DFT results

Q: What does r²SCAN (on a learned potential's structures, which DFT didn't relax again where its forces were small, with any size correction from that potential's own relaxations) give for Cs3CaH5 in P4/mmm (ion: H, by: vacancy, directions: 1)?
A: The hydrogen vacancy migration energy is 0.28 eV.